Formula  Symmetry  Theory  Result
IrClBr3  Cc  r2SCAN+D3(BJ)  volume of the conventional unit cell 526.8 Å³; number of formula units Z 4
ScPd₂Cu  #139  optB88-vdW  volume of the conventional unit cell 123.7 Å³; number of atoms in the cell 8; volume per atom 15.46 Å³
Zn₆HgS₆Se  #160  PET-OMat-S (machine-learned potential)  volume of the conventional unit cell (hexagonal axes, 42 atoms) 905.0 Å³; volume per atom 21.55 Å³
AuCuZn₄  #12  BEEF-vdW  volume of the conventional unit cell 181.7 Å³; number of atoms in the cell 12; volume per atom 15.14 Å³
Ca₃YNi₆  #38  r²SCAN  volume of the conventional unit cell (20 atoms) 378.8 Å³
GaHf₂AsSeS  #115  r²SCAN  volume of the conventional unit cell 217.0 Å³; number of atoms in the cell 12
Au3InSb2  I4/mmm  MACE-MPA-0 (machine-learned potential)  volume of the conventional unit cell 288.1 Å³; number of atoms in the cell 12
Zr₂₅O₃₀SeS₁₉  #79  HSE  volume of the conventional unit cell 1960 Å³; number of atoms in the cell 150
Li₂TaNbO₆  #44  r²SCAN  volume of the conventional unit cell 247.7 Å³; number of formula units Z 2; volume per atom 12.38 Å³
Sn2GeSiO8  Imm2  HSE  volume of the conventional unit cell 246.5 Å³; number of formula units Z 2
trigonal BaSi2  P-3m1  LDA  volume of the conventional unit cell 72.53 Å³; number of formula units Z 1
CO2  P42/mnm  LDA  volume of the conventional unit cell 48.28 Å³; number of formula units Z 2
HfZrS₄  #12  HSE06+D3  volume of the conventional unit cell 552.0 Å³; number of formula units Z 4
BaLaTe₂  #12  GGA-PBEsol  volume of the conventional unit cell (8 atoms) 291.4 Å³; volume per atom 36.42 Å³
SiSSe  #14  LDA  volume of the conventional unit cell 281.2 Å³; number of atoms in the cell 12
BaCaMg  #107  HSE  volume of the conventional unit cell 257.8 Å³; number of formula units Z 2
Ti₂GaC  #160  PET-OMAD-S (machine-learned potential)  volume of the conventional unit cell (hexagonal axes) 160.4 Å³; number of atoms in the cell 12; volume per atom 13.37 Å³
GST  #2  GGA-PBE  volume of the conventional unit cell 292.4 Å³; number of atoms in the cell 9
CuScCl₄  #15  r2SCAN+rVV10  volume of the conventional unit cell 555.4 Å³; number of atoms in the cell 24
InGa2N2As  Imm2  HSE  volume of the conventional unit cell (12 atoms) 191.1 Å³
Tl₂Zr₅Se₈Br₆  #147  r2SCAN+rVV10  volume of the conventional unit cell (21 atoms) 602.7 Å³; volume per atom 28.70 Å³
marcasite-type RuP2  Pnnm  r2SCAN+rVV10  volume of the conventional unit cell 86.94 Å³; number of atoms in the cell 6
ordered BeGe₀.₅Si₀.₅N₂  #115  HSE  volume of the conventional unit cell 69.36 Å³; number of atoms in the cell 8
Ba2Ta2O7  Imma  r²SCAN  volume of the conventional unit cell (44 atoms) 652.1 Å³; volume per atom 14.82 Å³